DFT results

tetragonal Ba2SnO4 (001) on tetragonal CaHI (001), coincidence cell 2 / r2SCAN+rVV10 / work of interfacial separation 0.256 J/m^2 / shortest nearest-neighbour distance across the interface 3.57 Å / interface dipole -0.307 eV
La5YO9 [P31m] / GGA-PBEsol / static dielectric constant ε0 26.5
La4LuPb3Ge [C2/m] / r²SCAN / ΔHf -0.82 eV atom⁻¹
Sc4C [P-3m1], (10-12) face, a half-occupied layer of C termination above Sc / r²SCAN / vacuum work function 3.03 eV
BaLiIn3 [I-4m2] / HSE / V/N 29.0 Å³/atom
Sr3In2P4 [Pnnm] / r2SCAN+rVV10 / density-of-states mass of conduction electrons 0.20 m_0 / electron effective density of states (Nc) at 300 K 2.3e+18 cm^-3 / energy separation to the next conduction band 0.06 eV / hole effective mass mp* 0.48 m_0 / hole density-of-states effective mass 0.71 m_0 / valence band effective density of states Nv at 300 K 1.5e+19 cm^-3
RbZnNiCl6 [C2] / r2SCAN+U+rVV10 / distance to the convex hull 112 meV per atom / density ρ 2.92 g/cm³
beta-GaAlO3 / r²SCAN / Ga-projected ⟨ωph⟩ 263 1/cm / Al-projected ⟨ωph⟩ 412 1/cm / O-projected ⟨ωph⟩ 519 1/cm
Li2GeVO5 [P4/nmm] / r2SCAN+U / density-of-states mass of conduction electrons 4.4 m_0 / electron effective density of states (Nc) at 300 K 2.4e+20 cm^-3 / energy separation to the next conduction band of the same spin 0.00 eV / hole effective mass mp* 41 m_0 / hole density-of-states effective mass 18 m_0 / valence band effective density of states Nv at 300 K 1.9e+21 cm^-3
ordered ZrRhAs0.25P0.75 [P-43m] / LDA / ΔHf -1.10 eV atom⁻¹
CaYPdZn [Amm2] / r²SCAN / lightness in the CIE L*a*b* color space 83 / color coordinate a* 3 / CIELAB b* 5 / chroma C* 6
NiGeF6 [P-31c] / r2SCAN+U shifted to the HSE06 gap / photon energy hν at the 1 per micron onset of direct absorption 6.51 eV / calculated absorption onset energy minus bandgap 0.17 eV / photon energy hν at the 10 per micron onset of direct absorption 7.81 eV / direct absorption coefficient at 589 nm 0.00 per μm / η_max of an ideal 0.5 μm thick solar cell (direct transitions only) 0.0 %
K2Cu3(SeO3)4 [P-1] / r²SCAN / density-of-states mass of conduction electrons 16 m_0 / electron effective density of states (Nc) at 300 K 1.6e+21 cm^-3 / energy separation to the next conduction band of the same spin 0.11 eV / hole effective mass mp* 27 m_0 / hole density-of-states effective mass 12 m_0 / valence band effective density of states Nv at 300 K 1e+21 cm^-3
In4AlPSb4 [R3m] / r²SCAN / unit-cell edge length a 4.492 Å / cell length c 54.99 Å / density ρ 5.206 g/cm³ / mean NN distance 2.689 Å
TiZn3Ga3 [R-3m] / r²SCAN / NN Ga–Ga separation 2.68 Å / nearest-neighbour bond length d(Ti–Ga) 2.68 Å / NN Zn–Zn separation 2.68 Å
MnIn2SeS3 [P1] / r2SCAN+rVV10 shifted to the HSE06 gap / calculated absorption onset energy minus bandgap 0.10 eV / photon energy hν at the 10 per micron onset of direct absorption 3.31 eV / direct absorption coefficient at 589 nm 0.00 per μm / η_max of an ideal 0.5 μm thick solar cell (direct transitions only) 12.5 %